Compound; Symmetry; Method; Result
Na2CsSb; Fm-3m; r2SCAN+rVV10; "mass density 3.90 g/cm³; decomposition energy (negative if stable) 35 meV/atom; energy of cohesion 1.99 eV atom⁻¹"
NaTiO(PO4); Cc; PBEsol; mass density 3.34 g/cm³